First-principles data

compound & symmetry & theory & result \\
\hline
Mn$_{3}$GeS$_{4}$ & I4/mmm, no. 139 & r²SCAN+rVV10 & cell volume V (16 atoms) 281.0 Å³ \\
ordered MgSn$_{0.5}$Ge$_{2.5}$O$_{4}$ & Pm, no. 6 & WC & unit cell volume 219.3 Å³; number of atoms in the cell 16 \\
2H-tantalum(IV) selenide & P6$_{3}$/mmc, no. 194 & rev-vdW-DF2 & conventional cell volume 135.8 Å³; number of atoms in the cell 6; volume per atom 22.63 Å³ \\
HfTi2Ru4Al & Pmmm & r²SCAN+SOC & unit cell volume 118.1 Å³; number of formula units Z 1 \\
Pb3CdSe2Te2 & R3m & LDA & unit-cell volume (hexagonal axes, 24 atoms) 865.1 Å³ \\
InLa$_{4}$SbS$_{9}$ & P4$_{1}$2$_{1}$2, no. 92 & HSE06 & unit cell volume 3034 Å³; number of atoms in the cell 120 \\
BiLaBa$_{2}$O$_{6}$ & Fm-3m, no. 225 & vdW-DF2 & cell volume V (40 atoms) 746.2 Å³ \\
InB$_{2}$As$_{3}$ & P6$_{3}$/m, no. 176 & r²SCAN+rVV10 & unit-cell volume (12 atoms) 253.8 Å³; volume per atom 21.15 Å³ \\
MoNb & Cmmm, no. 65 & r2SCAN & volume of the unit cell (Z = 2) 66.64 Å³ \\
Pd$_{3}$SeS$_{3}$Te$_{2}$ & P3m1, no. 156 & rev-vdW-DF2 & unit cell volume 178.6 Å³; number of atoms in the cell 9 \\
Co$_{6}$Nb$_{4}$Ta$_{3}$ & R-3m, no. 166 & r2SCAN & volume of the unit cell (hexagonal axes) 548.8 Å³; number of atoms in the cell 39 \\
Ti4Al & I4/mmm & PET-OMat-S (machine-learned potential) & unit cell volume 169.3 Å³; number of formula units Z 2 \\
ScKSe$_{2}$ & P-3m1, no. 164 & PBEsol & conventional cell volume (Z = 1) 102.3 Å³; volume per atom 25.56 Å³ \\
InB$_{3}$N$_{2}$As$_{2}$ & R3m, no. 160 & GFN1-xTB (tight binding) & unit-cell volume (hexagonal axes, 24 atoms) 290.4 Å³; volume per atom 12.10 Å³ \\
rock-salt magnesium sulphide & - & r²SCAN+D3(BJ)-ATM & volume of the unit cell 138.8 Å³; number of atoms in the cell 8; volume per atom 17.35 Å³ \\
Ag2CuAl4 & R3m & r2SCAN & unit-cell volume (hexagonal axes) 326.6 Å³; number of formula units Z 3 \\
Fe$_{2}$BiSbO$_{6}$ & Cmc2$_{1}$, no. 36 & r²SCAN+U & volume of the conventional unit cell (40 atoms) 544.4 Å³ \\
CoMn$_{3}$LuB & P6/mmm, no. 191 & r2SCAN & volume of the unit cell 165.0 Å³; number of formula units Z 2 \\
SnInLi$_{2}$ & Fm-3m, no. 225 & r2SCAN & unit-cell volume (16 atoms) 309.8 Å³ \\
W$_{3}$SeF$_{16}$ & P-1, no. 2 & r²SCAN+rVV10 & conventional cell volume 609.2 Å³; number of atoms in the cell 40 \\
PdYAs$_{2}$ & I4/mmm, no. 139 & r2SCAN & unit cell volume (Z = 4) 315.2 Å³; volume per atom 19.70 Å³ \\
AuScMg$_{2}$ & P4mm, no. 99 & LDA & volume of the conventional unit cell 77.01 Å³; number of atoms in the cell 4 \\
Sc$_{2}$SN & P4/mmm, no. 123 & PET-OMAD-S (machine-learned potential) & conventional cell volume (Z = 1) 56.21 Å³; volume per atom 14.05 Å³ \\
Sc$_{5}$Ge$_{3}$ & P6$_{3}$/mcm, no. 193 & r2SCAN & unit-cell volume 321.9 Å³; number of atoms in the cell 16; volume per atom 20.12 Å³ \\